Formula & Symmetry & Theory & Remark & Result \\
\hline
half-Heusler MnPdTe & - & DFT-r2SCAN & - & magnetic moment 0.00 μB per formula unit \\
monoclinic In2Sn5Bi2 & C2/m, No. 12 & r²SCAN+rVV10 & - & magnetic moment 0.00 μB/formula unit \\
tetragonal ScNiIrGa4 & P4/mmm, No. 123 & DFT-r2SCAN & - & magnetic moment 0.00 μB/formula unit \\
FePd4 & I4/m & DFT-HSE06 & - & total magnetic moment 4.62 μB per formula unit \\
hexagonal Y27NiB53 & P-6m2, No. 187 & DFT-r2SCAN & - & total magnetic moment per formula unit 0.00 μB \\
triclinic Cs2RuIr3SiAs3 & P1, No. 1 & DFT-r2SCAN & - & total magnetic moment 0.00 μB per formula unit \\
ZnC2 & P-3m1 & DFT (LDA) & - & total magnetic moment per formula unit 0.00 μB \\
Nb2CP & P63/mmc & DFT-PBEsol & - & magnetic moment 0.00 μB/formula unit \\
orthorhombic Cd2MnSeTe2 & Imm2, No. 44 & DFT-HSE06 & another spin order may be lower & magnetic moment 5.00 μB/formula unit \\
trigonal Ba2YV2F11 & P3_2, No. 145 & r²SCAN+U & - & net magnetic moment per formula unit 0.00 μB \\
hexagonal Co3Al9Si & P6_3/mmc, No. 194 & DFT-PBE & - & magnetic moment per formula unit 0.00 μB \\
trigonal MgTiTeO6 & P312, No. 149 & DFT-r2SCAN & - & magnetic moment 0.00 μB per formula unit \\
hexagonal AcVGe3 & P6_3/mmc, No. 194 & DFT-r2SCAN & - & total magnetic moment 0.00 μB/formula unit \\
fluorite-type NbH2 & Fm-3m & DFT-r2SCAN & - & total magnetic moment 0.00 μB/formula unit \\
SbCl3F2 & I-4 & r²SCAN+D4 & - & magnetic moment 0.00 μB per formula unit \\
CaAcAl & P63/mmc & DFT-r2SCAN & - & magnetic moment 0.00 μB/formula unit \\
monoclinic PtTe4 & C2/m, No. 12 & r²SCAN+rVV10 & - & total spin moment 0.00 μB/formula unit \\
orthorhombic IrCo5 & Cmmm, No. 65 & DFT (LDA) & - & total magnetic moment per formula unit 6.69 μB \\
trigonal Ba8Bi15PO48 & P312, No. 149 & DFT-r2SCAN & - & magnetic moment 0.00 μB per formula unit \\
hexagonal Zr7WB16 & P6/mmm, No. 191 & DFT-r2SCAN & - & total magnetic moment 0.00 μB per formula unit \\
monoclinic Cu2BeSiO4 & Pc, No. 7 & DFT-r2SCAN & - & total magnetic moment per formula unit 0.00 μB \\
tetragonal BaZn2P2 & I4/mmm, No. 139 & r²SCAN+rVV10 & - & magnetic moment per formula unit 0.00 μB \\
tetragonal ZrMn4Ga8 & I4/mmm, No. 139 & DFT-r2SCAN & - & magnetic moment 10.21 μB per formula unit \\
SbAsSe3 & R3m & r²SCAN+rVV10 & - & net magnetic moment per formula unit 0.00 μB \\